At the DFT (r2SCAN) level, Cu1 Hf1 Ir1 Rh1 (space group Pmmm, no. 47) shows an electrons per atom (filled shells, Cu 3d) of 9.6 and a band centre from the Fermi level (filled shells, Cu 3d) of -2.85 eV.
According to r²SCAN+rVV10, the Fd-3m ZrW2(111)/P4_2/mnm TiO2(101) interface has a shortest distance across of 2.05 Å and an interface dipole of -1.02 eV.
According to DFT (r2SCAN), In3 Rh1 Sc4 (space group P4/mmm, no. 123) has a volume of 20.9 Å³ per atom.
According to r²SCAN+rVV10 shifted to the HSE06 gap, I6 K2 Th1 (space group P-31m, no. 162) has a refractive index at long wavelengths of 1.87, an electronic permittivity of 3.50, a refractive index at 589 nm of 1.93, a birefringence at long wavelengths of 0.007, a birefringence at 589 nm of 0.012 and a Abbe number of 19.
At the HSE06+D3 level, C8H24In2N2 (space group P2_1/c, no. 14) shows a calculated band gap of 5.50 eV.
At the r²SCAN+SOC level, CuTi2Sb3 (space group P-4m2) shows a calculated band gap of 0.00 eV.
According to DFT (r2SCAN), Cu1 F6 In1 (space group R-3, no. 148) has an elastic constant (C15) of -9.7 GPa.
At the DFT (r2SCAN) level, Li2 S4 Sc1 Y1 (space group P2/m, no. 10) shows a volume of 19.2 Å³ per atom.